Compound  Space group  Case  Method  Result
WMoTe2Se2  P3m1  T = 600 K  r2SCAN+rVV10  median mean free path of heat-carrying phonons 58 nm; κ-weighted median phonon speed 2.3 km/s; thermal-conductivity-weighted median phonon lifetime 19 ps
Rb2LiIrF6  Fm-3m  -  r²SCAN  DOS effective mass md* of the conduction band 5.6 mₑ; conduction-band effective DOS at room temperature 3.3e+20 per cm³; CB1–CB2 separation 0.31 eV; effective mass (holes) 8.0 mₑ; mh* (DOS) 26 mₑ; 300 K effective density of valence-band states NV 3.4e+21 per cm³